Calculated properties

We ran r2SCAN on PaNiLiSe₃ (space group P2₁/m) and found that its cell volume V is 251.4 Å³, its number of atoms in the cell is 12 and its volume per atom is 20.95 Å³.
We ran r2SCAN+rVV10+SOC on CuAgBa₂ (space group R3m) and found that its cell volume V (hexagonal axes, Z = 3) is 454.2 Å³.
We ran HSE06+D3(BJ) on Y2S3 (space group P-3m1) and found that its cell volume V (5 atoms) is 119.5 Å³ and its volume per atom is 23.89 Å³.
We ran LDA on KAgHfF6 (space group P312) and found that its cell volume V (9 atoms) is 147.2 Å³.
We ran HSE06+D3 on TaCu₃Te₂Se₂ (space group Cmm2) and found that its cell volume V is 367.5 Å³ and its number of formula units Z is 2.
When InCd₂AgS₄ (space group Pmn2₁) is calculated with r2SCAN, the cell volume V is 400.2 Å³ and the number of formula units Z is 2.
We ran r2SCAN+rVV10 on GeSeS (space group I2₁2₁2₁) and found that its cell volume V is 302.3 Å³ and its number of formula units Z is 4.
We ran r2SCAN on GaCr (space group R3̄m) and found that its cell volume V (hexagonal axes, Z = 39) is 1163 Å³.
We ran r2SCAN on TiPdBi₄PbBaSi₁₂O₃₆ (space group P312) and found that its cell volume V is 751.5 Å³, its number of formula units Z is 1 and its volume per atom is 13.42 Å³.
When Rb2FeAuCl6 (space group I4/mmm) is calculated with r2SCAN+rVV10, the cell volume V is 516.4 Å³ and the number of atoms in the cell is 20.
We ran LDA on ZnGeN₂ (space group P6̄m2) and found that its cell volume V is 49.26 Å³, its number of formula units Z is 1 and its volume per atom is 12.32 Å³.
When RuCa₂H₆ (space group Fm3̄m) is calculated with r2SCAN, the cell volume V (36 atoms) is 370.9 Å³.